Simulation summary

formula  theory  remark  result
Pt(111)/LaAlO3(11−20) (rhombohedral perovskite structure) interface  r2SCAN+rVV10  this method failed a lab check: a work of adhesion's change between two substrates  work of interfacial separation per unit area 1.37 J m-2; work of adhesion (capped at twice the metal surface energy) 1.37 J m-2; contact angle 110 °
hexagonal Hf5Ge3(0001)/hexagonal Ru(0001) interface  r2SCAN+rVV10  -  interface separation energy 4.20 J m-2; minimum interfacial distance 2.46 Å; contact potential difference V_CPD -0.914 eV
cubic LaNi2(110)/cubic YAg(110) interface  r2SCAN+rVV10  -  interface separation energy 2.60 J m-2; minimum interfacial distance 2.60 Å; contact potential difference V_CPD -0.676 eV
cubic Th(100)/monoclinic Bi2In4S9(100) interface  r2SCAN+rVV10  this method failed a lab check: work of separation  interface separation energy 2.74 J m-2
Pa-3 PdSb2(111) on Fm-3m Ni(111)  r2SCAN+rVV10  -  interface separation energy 2.65 J m-2; minimum interfacial distance 2.43 Å
orthorhombic Co2Si(001)/rhombohedral GeTe(11-20) interface  r2SCAN+rVV10  this method failed a lab check: work of separation  interface separation energy 2.37 J m-2
CoAl(110) on VC(001) (rock salt structure)  r2SCAN+rVV10  -  work of interfacial separation per unit area 2.81 J m-2; work of adhesion (capped at twice the metal surface energy) 2.81 J m-2; contact angle 87 °; separation between the metal and substrate slabs 1.48 Å
cubic Sr3BiN(110)/cubic Si(110) interface  r2SCAN+rVV10  -  interface separation energy 1.18 J m-2; minimum interfacial distance 2.63 Å; interfacial dipole -2.92 eV
orthorhombic TiSi(001)/tetragonal BaSe3(100) interface  r2SCAN+rVV10  this method failed a lab check: work of separation  interface separation energy 1.76 J m-2
cubic VN(100)/rhombohedral CuGaO2(01-12) interface  r2SCAN+rVV10  this method failed a lab check: work of separation  interface separation energy 1.98 J m-2
cubic MgAg(100)/cubic CaS(100) interface  r2SCAN+rVV10  this method failed a lab check: work of separation  interface separation energy 0.74 J m-2
Im-3m Li(110) on Pm-3m YB6(110), fit 3  r2SCAN+rVV10  -  interface separation energy 2.56 J m-2; minimum interfacial distance 2.19 Å; contact potential difference V_CPD -2.28 eV
Im-3m Ta(110) on Fd-3m Mg2GeO4(110)  r2SCAN+rVV10  this method failed a lab check: work of separation  interface separation energy 2.75 J m-2
Pd(111)/PbF2(110) (fluorite structure) interface  r2SCAN+rVV10  this method failed a lab check: a work of adhesion's change between two substrates  work of interfacial separation per unit area 0.78 J m-2; work of adhesion (capped at twice the metal surface energy) 0.78 J m-2; contact angle 126 °
cubic HoRh(100)/cubic TiC(100) interface  r2SCAN+rVV10  -  interface separation energy 3.19 J m-2; minimum interfacial distance 2.12 Å; contact potential difference V_CPD -0.43 eV
cubic HfO2(111)/orthorhombic FeAs2(001) interface  r2SCAN+rVV10  -  interface separation energy 0.882 J m-2; minimum interfacial distance 1.96 Å; interfacial dipole -0.141 eV